Task: estimate the DFT-r2SCAN result for YRuSi (Pnma, #62).
Answer: axial strain εa (%) at a volume strain of 1% 0.32, percent change in lattice parameter b per 1% change in volume 0.24 and percent change in lattice parameter c per 1% change in volume 0.44

Q: What does DFT-r2SCAN give for substitutional As on the Si site at the type-B NiSi2/Si(111) interface (at a coverage of 1.95 × 10¹⁴ atoms cm⁻²) (remark: an idealized interface; this method failed its lab check)?
A: The n-type Schottky barrier height is 0.10 eV and the barrier height for hole injection from the contact is 0.68 eV.